First-principles data

cubic Hg7Na (Fm-3m, #225) | r2SCAN | unit cell volume (Z = 4): 826.9 Å³ | volume per atom: 25.84 Å³
hexagonal Co3Ti3Si2Ge (P-6, #174) | PBEsol | unit cell volume (9 atoms): 115.2 Å³ | volume per atom: 12.81 Å³
hexagonal Lu4C2SbAs (P-6m2, #187) | MS-PBEl | unit cell volume: 154.8 Å³ | number of atoms in the cell: 8
orthorhombic C8H6I2N2 (Pca2_1, #29) | r²SCAN+D3(BJ) | unit cell volume (Z = 4): 947.8 Å³